Computed values

Calculations on CeMnSbO (space group P4/nmm) with r2SCAN meta-GGA yield an energy above the convex hull of 0.0 meV per atom, an atomisation energy per atom of 5.11 eV atom⁻¹, a volumetric mass density of 6.56 g/cc and a formation energy per atom including spin-orbit coupling of -1.960 eV atom⁻¹. With r2SCAN+rVV10, we obtain for Tl2NpPuS4 (space group P2/m) an energy above the convex hull of 0.0 meV per atom, an atomisation energy per atom of 4.71 eV atom⁻¹, a volumetric mass density of 7.82 g/cc and a formation energy per atom including spin-orbit coupling of -1.419 eV atom⁻¹. With r2SCAN meta-GGA, we obtain for CaBi2O4 (space group Pnma) an energy above the convex hull of 114 meV per atom, an atomisation energy per atom of 4.33 eV atom⁻¹, a volumetric mass density of 7.76 g/cc and a formation energy per atom including spin-orbit coupling of -1.638 eV atom⁻¹. Calculations on PbGaF5 (space group I4/m) with r2SCAN meta-GGA yield an energy above the convex hull of 11 meV per atom, an atomisation energy per atom of 4.21 eV atom⁻¹, a volumetric mass density of 6.37 g/cc and a formation energy per atom including spin-orbit coupling of -2.714 eV atom⁻¹. Calculations on Rb2Pu3O8(TeO3)2 (space group P-1) with r2SCAN+U yield an energy above the convex hull of 69 meV per atom and a volumetric mass density of 6.11 g/cc. With r2SCAN+rVV10, we obtain for Na2MoO2F4·H2O (space group P212121) an energy above the convex hull of 2 meV per atom, an atomisation energy per atom of 4.42 eV atom⁻¹ and a volumetric mass density of 3.16 g/cc. With r2SCAN+rVV10, we obtain for C16H16Cl2N2O3 (space group P-1) an energy above the convex hull of 301 meV per atom, an atomisation energy per atom of 4.83 eV atom⁻¹ and a volumetric mass density of 1.53 g/cc. Calculations on Na2PmSmS4 (space group P2/m) with r2SCAN meta-GGA (remark: 4f levels left out) yield an energy above the convex hull of 0.0 meV per atom and a volumetric mass density of 4.08 g/cc.